| crystal | symmetry | theory | remark | result |
|---|---|---|---|---|
| rutile germanium dioxide | P42/mnm, tetragonal | DFT-PBEsol | - | volume of the conventional unit cell 56.91 Å³; number of formula units Z 2 |
| Na2AgCuI4 | P-42m, tetragonal | DFT (r2SCAN) | - | cell volume V (8 atoms) 296.7 Å³ |
| ZrTiNbN3 | I4mm, tetragonal | DFT (r2SCAN) | - | unit cell volume 130.4 Å³; number of formula units Z 2; volume per atom 10.87 Å³ |
| CoNi2Ga | P4/mmm, tetragonal | HSEsol | - | unit cell volume (Z = 1) 45.07 Å³ |
| Fe2CoGe | P4/mmm, tetragonal | DFT-PBEsol | - | cell volume V 45.24 Å³; number of atoms in the cell 4 |
| Co3Cu | Pmmn, orthorhombic | hybrid DFT (HSE06) | doubtful: the cell isn't fully relaxed | unit cell volume (8 atoms) 97.14 Å³; volume per atom 12.14 Å³ |
| TiTe3O8 (titanium tellurite) | Ia-3, cubic | HSE06+D3 | - | unit cell volume 1274 Å³; number of formula units Z 8 |
| V3O7 (trivanadium heptoxide) | P21/m, monoclinic | r2SCAN+U+rVV10 | - | unit cell volume (Z = 2) 273.2 Å³ |
| LaPd3PtB | P6/mmm, hexagonal | DFT (r2SCAN) | - | cell volume V 198.5 Å³; number of atoms in the cell 12; volume per atom 16.54 Å³ |
| BaMgTe2 | Fdd2, orthorhombic | hybrid DFT (HSE06) | - | volume of the unit cell (32 atoms) 1217 Å³ |
| Y4Ni8AlGaGe6 | I-42m, tetragonal | r2SCAN+rVV10 | - | unit cell volume 623.9 Å³; number of formula units Z 2; volume per atom 15.60 Å³ |
| cubic calcium titanate | Pm-3m, cubic | DFT-PBEsol | - | cell volume V (Z = 1) 56.75 Å³ |
| NiFe | R-3m, rhombohedral | DFT-PBEsol | - | unit cell volume (hexagonal axes) 64.44 Å³; number of formula units Z 3 |
| La2Zn3Cd5 | C2, monoclinic | DFT (r2SCAN) | - | cell volume V 466.6 Å³; number of formula units Z 2 |
| La3NOS2 | C2/m, monoclinic | DFT-PBEsol | - | volume of the conventional unit cell 623.6 Å³; number of atoms in the cell 28; volume per atom 22.27 Å³ |
| SrAg2 | Fd-3m | DFT-PBE | - | unit cell volume (24 atoms) 600.2 Å³; volume per atom 25.01 Å³ |
| BaCaPb | Pnma | DFT-PBEsol | - | cell volume V 449.9 Å³; number of atoms in the cell 12; volume per atom 37.49 Å³ |
| Ti3Rh2 | P4/mmm, tetragonal | DFT (r2SCAN) | - | volume of the unit cell (10 atoms) 151.4 Å³ |
| Ti5Al3N | P63/mcm, hexagonal | DFT (r2SCAN) | - | cell volume V 269.8 Å³; number of atoms in the cell 18 |
| Cd2Sb2Te5 | P-3m1, trigonal | PET-OMat-S+D3(BJ) (machine-learned potential) | - | unit cell volume 265.4 Å³; number of atoms in the cell 9 |
| Ba3Mn2O3S4 | P63 | DFT-PBEsol | - | unit cell volume 502.3 Å³; number of atoms in the cell 24; volume per atom 20.93 Å³ |
| LaAg2Au2 | Immm, orthorhombic | HSEsol | - | volume of the unit cell (Z = 2) 211.2 Å³ |
| ordered Cd0.8Hg0.2O | C2/m, monoclinic | DFT (r2SCAN) | - | cell volume (20 atoms) 265.8 Å³; volume per atom 13.29 Å³ |
| La2Zn2Ge3 | Cmcm, orthorhombic | DFT (r2SCAN) | - | volume of the unit cell 610.4 Å³; number of atoms in the cell 28 |
| CuF2 (copper(II) fluoride) | Pa-3, cubic | BEEF-vdW | - | volume of the unit cell 132.4 Å³; number of atoms in the cell 12 |
| Zn2SiO4 (zinc silicate) | Cmmm, orthorhombic | DFT-PBEsol | - | conventional cell volume 134.6 Å³; number of formula units Z 2 |
| YRuSn | Pnma | DFT (r2SCAN) | - | unit-cell volume (Z = 4) 253.0 Å³ |
| Mo2Ru3IrCo2 | Pmm2, orthorhombic | SevenNet-0 (machine-learned potential) | - | conventional cell volume 109.4 Å³; number of formula units Z 1 |
| ZnC4H2O4·2H2O | P21/c, monoclinic | r2SCAN+rVV10 | - | conventional cell volume 295.5 Å³; number of formula units Z 2; volume per atom 8.690 Å³ |
| LiNbO3-type ZnGeO3 | R3c | DFT (r2SCAN) | - | volume of the unit cell (hexagonal axes) 284.4 Å³; number of atoms in the cell 30; volume per atom 9.480 Å³ |
| Mg3PtAl3Ge2 | P-62m, hexagonal | DFT (r2SCAN) | - | volume of the conventional unit cell (9 atoms) 157.4 Å³ |
| TiW2NbCo8 | R3m, rhombohedral | DFT (r2SCAN) | doubtful | volume of the conventional unit cell (hexagonal axes) 449.4 Å³; number of formula units Z 3 |